Simulation summary

At the GGA-PBEsol level, tetragonal Ni7GeAs2 (I4/mmm, no. 139) shows a D(E) averaged from about 0.2 eV below to about 0.2 eV above EF of 0.447 states/eV per atom.
According to r²SCAN, orthorhombic Fe2Co3Pt3 (Pmmm, no. 47) has a theoretical bandgap energy of 0.00 eV.
According to r²SCAN, tetragonal HfAuZn2 (P4/mmm, no. 123) has a bare conduction-electron plasma energy Ep of 6.35 eV, a lowest of the three principal unscreened plasma energies of 4.71 eV, a lowest plasmon frequency of 14.13 eV, a localized surface plasmon resonance quality factor −ε1/ε2 at 633 nm of 0.81, an opaque-surface solar absorptance α_sol of 36 % and a T_vis of a 10 nm film of 45 %.
At the r2SCAN+rVV10 shifted to the HSE06 gap level, PbPaCl6 (P-31c) shows a threshold energy for direct absorption of 1 per micrometer of 4.16 eV, a theoretical offset of the absorption onset above the band gap of 1.00 eV, a threshold energy for direct absorption of 10 per micrometer of 5.92 eV, a direct contribution to the absorption coefficient at 589 nm of 0.00 per μm and an ideal solar cell efficiency for a 0.5 μm thick absorber with direct absorption only of 0.5 %.
At the r²SCAN level, trigonal NiIr2 (P-3m1, no. 164) shows a ρλ along the worst axis of 8.54 ×10⁻¹⁶ Ω m².
According to r²SCAN, trigonal HfMo3Fe8 (P3m1, no. 156) has a cell volume per atom of 13.4 A^3/atom.
At the r²SCAN level, trigonal Sc4Pb2CN2 (P-3m1, no. 164) shows a cell volume per atom of 17.4 A^3/atom.
At the r2SCAN+rVV10 level, AgAlSnSe4 (I-4) shows a m* of holes parallel to the (001) plane of 0.92 m_e and an effective mass of holes in the c direction of 1.1 m_e.
According to PET-OMat-S (machine-learned potential), monoclinic FeB2O4 (C2/c, no. 15) (remark: not the ground state) has a lowest zone-center optical phonon frequency (negative if imaginary) of 141.8 cm⁻¹.
According to r²SCAN, tetragonal La2V3N (P4/nmm, no. 129) (ISPIN = 1) has a formation energy of -0.34 eV per atom.
According to r²SCAN, hexagonal HfZrNi6 (P6_3/mmc, no. 194) has a Fermi-level DOS projected onto Hf 5d orbitals (per eV per Hf atom) of 0.098, a Fermi-level DOS projected onto Zr 4d orbitals (per eV per Zr atom) of 0.13 and a Fermi-level DOS projected onto Ni 3d orbitals (per eV per Ni atom) of 0.12.
At the r²SCAN level, orthorhombic La3NiZn2 (Pnma, no. 62) shows a formation energy of -0.30 eV per atom.
At the r2SCAN + SOC level, orthorhombic C6H3OP (Pnma, no. 62) shows a spin-orbit-induced spin splitting in the valence band of 0.00 meV, a valence-band spin-splitting constant of 0.00 eV Å, a conduction-band spin splitting of 0.00 meV and a linear spin-splitting coefficient of the conduction band of 0.00 eV Å.
At the r2SCAN+rVV10 level, Er6MnBi2 (P-62m) shows a nearest-neighbour Er–Mn distance of 2.88 Å and a nearest-neighbour Er–Bi distance of 3.17 Å.
At the r2SCAN+rVV10 level, one magnesium and one zinc atom with their lattice sites swapped in orthorhombic MgZnSe2 (Pmn2_1, no. 31) (charge: 0) shows an energy cost of swapping two nearby atoms of 0.02 eV.
At the HSEsol+SOC level, the (10-10) surface of Sc6RuP2 (P-62m) (18.5 Å film) (remark: doubtful: it includes the strain energy of another functional's geometry) shows an E_surf of 0.92 J m⁻².
At the r²SCAN level, tetragonal GdDyCu2O2Se2 (P4mm, no. 99) shows a formation energy of -2.18 eV per atom.
According to r²SCAN, trigonal Hf2NiPd3Al2 (P3m1, no. 156) has a plasma frequency ωp of 4.43 eV, a root-mean-square Fermi velocity of 4.49 ×10⁵ m/s, a product of electrical resistivity ρ and carrier mean free path λ of 12.4 ×10⁻¹⁶ Ω m², a lowest Drude plasma frequency of 3.14 eV, a plasma frequency along the direction where it is highest of 4.95 eV and a resistivity scaling figure of merit ρλ for the best axis of 10.3 ×10⁻¹⁶ Ω m².
At the r²SCAN level, the (001) surface of Ni3Pt (Pmmm) (ending in half a plane of Ni over Ni and Ni and, on the other side, ending in half a plane of Ni over Pt) shows a mean E_surf of 2.35 J m⁻² and a mean direction-averaged surface stress (tensile positive) of 2.5 N/m.
According to r²SCAN, monoclinic Mg3GaSn2 (C2/c, no. 15) has an electronic DOS at the Fermi energy of 0.37 per eV per atom.
According to r²SCAN, rhombohedral Tl2InAlF6 (R-3, no. 148) has a Tl 6s electron count per atom (filled states) of 1.8, a centroid of the occupied Tl 6s PDOS (E_VBM = 0) of -3.30 eV, a Tl 6p electron count per atom (filled states) of 0.5, a centroid of the occupied Tl 6p PDOS (E_VBM = 0) of -3.91 eV, an In 5s electron count per atom (filled states) of 1.7 and a centroid of the occupied In 5s PDOS (E_VBM = 0) of -1.30 eV.
At the r2SCAN+rVV10 level, the 121Sb Mössbauer spectrum of Sr4PdBi2Sb2 (C2/m) shows a δ(Sb) relative to InSb of 1.07 mm/s, a Mössbauer quadrupole coupling of antimony of -5.97 mm/s, a principal EFG component Vzz at the Sb site of 13.6 ×10²¹ V/m² and a quadrupole asymmetry parameter for antimony of 0.31.
At the r²SCAN level, tetragonal Al2PSb (I-42d, no. 122) shows a lowest zone-center optical phonon frequency (negative if imaginary) of 91.25 cm⁻¹, an average lattice thermal conductivity at 300 K of 30.53 W/(m·K), a basal-plane (⊥ c) lattice thermal conductivity at T = 300 K of 31.14 W/(m·K), a lattice thermal conductivity in the c direction at 300 K of 29.31 W/(m·K) and a mean phonon thermal conductivity κph at 300 K, excluding phonon-isotope scattering of 30.93 W/(m·K).
At the rVV10 level, a Ge_i^{0} center in monoclinic Ge2Sb4STe7 (Pm, no. 6) (28-atom supercell) shows a theoretical largest energy gap near the Fermi level of 0.258 eV and a theoretical electronic gap between occupied and empty levels of 0.000 eV.